DFT results

At the the RPA on a reaction (on r2SCAN's orbitals) level, Heusler Rh₂MnSn shows an energy to give off solid Mn by the RPA of 1.21 eV per Mn atom.